First-principles data

r2SCAN, for the best-conducting or the mean polarisation run on TaMnPd6 (#123) (remark: above a zero of ε1 at 0.69 eV that is too damped to count) finished: lowest plasmon energy ħω_p (highest-conductivity or averaged polarization) = 9.01 eV
r2SCAN, for the best-conducting or the mean polarisation run on cubic niobium mononitride (remark: above a zero of ε1 at 3.73 eV that is too damped to count) finished: lowest plasmon energy ħω_p (highest-conductivity or averaged polarization) = 16.24 eV
r2SCAN, for the best-conducting or the mean polarisation run on Mg15Al2N2 (P3m1), wavelength: 800, thickness: 10 (remark: above a zero of ε1 at 0.71 eV that is too damped to count) finished: lowest plasmon energy ħω_p (highest-conductivity or averaged polarization) = 10.16 eV
r2SCAN, for the best-conducting or the mean polarisation run on Tb2Os2Al (Immm) (remark: above a zero of ε1 at 2.68 eV that is too damped to count) finished: lowest plasmon energy ħω_p (highest-conductivity or averaged polarization) = 15.63 eV
r2SCAN, for the best-conducting or the mean polarisation run on ScAu2 (I4/mmm) (remark: above a zero of ε1 at 1.03 eV that is too damped to count) finished: lowest plasmon energy ħω_p (highest-conductivity or averaged polarization) = 11.40 eV
r2SCAN, for the best-conducting or the mean polarisation run on CaAl3C3 (#194) finished: lowest plasmon energy ħω_p (highest-conductivity or averaged polarization) = 1.73 eV
r2SCAN+D4, for the best-conducting or the mean polarisation run on mitrofanovite Pt3Te4 (remark: above a zero of ε1 at 0.99 eV that is too damped to count) finished: lowest plasmon energy ħω_p (highest-conductivity or averaged polarization) = 19.24 eV
r2SCAN, for the best-conducting or the mean polarisation run on Na4RuSi (#129) (remark: above a zero of ε1 at 3.92 eV that is too damped to count) finished: lowest plasmon energy ħω_p (highest-conductivity or averaged polarization) = 6.70 eV
r2SCAN, for the best-conducting or the mean polarisation run on SrLaCuSi3 (Fmmm) (remark: above a zero of ε1 at 0.74 eV that is too damped to count) finished: lowest plasmon energy ħω_p (highest-conductivity or averaged polarization) = 13.57 eV
r2SCAN, for the best-conducting or the mean polarisation run on Y5Si2Sb2 (Cmce) (remark: above a zero of ε1 at 0.64 eV that is too damped to count) finished: lowest plasmon energy ħω_p (highest-conductivity or averaged polarization) = 14.92 eV